DFT results

MgCu6O7 (C2/m)
functional: MACE-MPA-0 (machine-learned potential)
volume of the conventional unit cell (Z = 2): 267.6 Å³

Tb$_{5}$Zn$_{4}$Tl (P4/mmm, #123)
functional: r2SCAN
volume of the conventional unit cell: 234.4 Å³
number of formula units Z: 1
volume per atom: 23.44 Å³

Bi$_{2}$ZrO$_{5}$ (P$\bar{4}$, #81)
functional: r²SCAN+rVV10
volume of the conventional unit cell (Z = 8): 961.3 Å³

ScIn$_{2}$AlO$_{6}$ (R3, #146)
functional: SevenNet-l3i5 (machine-learned potential)
volume of the conventional unit cell (hexagonal axes): 348.1 Å³
number of atoms in the cell: 30
volume per atom: 11.60 Å³

Ca$_{2}$SnBi$_{2}$ (P6$_{3}$/mmc, #194)
functional: r²SCAN+rVV10
volume of the conventional unit cell (Z = 2): 319.9 Å³

LiHg$_{2}$BSe$_{4}$ (I$\bar{4}$, #82)
functional: r2SCAN
volume of the conventional unit cell (Z = 2): 369.3 Å³
volume per atom: 23.08 Å³

Y2SbO2 (I4/mmm)
functional: SevenNet-l3i5 (machine-learned potential)
volume of the conventional unit cell: 201.2 Å³
number of atoms in the cell: 10

YVO4 (P21/c)
functional: r2SCAN
volume of the conventional unit cell (24 atoms): 297.6 Å³

Hf$_{2}$SnGeO$_{8}$ (Immm, #71)
functional: PBE
volume of the conventional unit cell: 287.0 Å³
number of formula units Z: 2

CaBi$_{2}$SiO$_{6}$ (R3, #146)
functional: PBEsol
volume of the conventional unit cell (hexagonal axes, 30 atoms): 377.8 Å³

In3Al3N4P2 (Cm)
functional: PBEsol
volume of the conventional unit cell: 371.2 Å³
number of formula units Z: 2
volume per atom: 15.46 Å³

Pd2In3 (P-3m1)
functional: PBEsol
volume of the conventional unit cell (Z = 1): 98.18 Å³

CsNaNiF4 (I4mm)
functional: PBEsol
volume of the conventional unit cell: 237.0 Å³
number of formula units Z: 2
volume per atom: 16.93 Å³

211 MAX phase vanadium aluminium carbide
functional: optB88-vdW
volume of the conventional unit cell (8 atoms): 96.05 Å³

AuAl (R-3m)
functional: PET-OMAD-S (machine-learned potential)
volume of the conventional unit cell (hexagonal axes): 98.47 Å³
number of atoms in the cell: 6

TiTaMoCo (F$\bar{4}$3m, #216)
functional: TM
volume of the conventional unit cell: 235.6 Å³
number of atoms in the cell: 16

Ba$_{8}$SnGe$_{3}$P$_{8}$ (P1, #1)
functional: PBEsol
volume of the conventional unit cell: 586.7 Å³
number of formula units Z: 1

In$_{2}$SSe$_{2}$ (Cm, #8)
functional: r2SCAN
volume of the conventional unit cell (Z = 2): 290.3 Å³
volume per atom: 29.03 Å³

platinum monosilicide (PtSi) (P6$_{3}$/mmc, #194)
functional: PBE
volume of the conventional unit cell: 64.50 Å³
number of formula units Z: 2

Zn2PbSrO2S2 (P3m1)
functional: rev-vdW-DF2
volume of the conventional unit cell: 155.0 Å³
number of atoms in the cell: 8

La$_{5}$PbSi$_{2}$O (P4/ncc, #130)
functional: r2SCAN
volume of the conventional unit cell: 1034 Å³
number of formula units Z: 4

TaMoS$_{3}$Te (P3m1, #156)
functional: r²SCAN+D3(BJ)
volume of the conventional unit cell (6 atoms): 121.6 Å³
volume per atom: 20.27 Å³

ZrLi (P4/nmm, #129)
functional: r2SCAN
volume of the conventional unit cell (Z = 2): 87.65 Å³

BaAuSeF (P4/nmm, #129)
functional: PBEsol
volume of the conventional unit cell (Z = 2): 169.4 Å³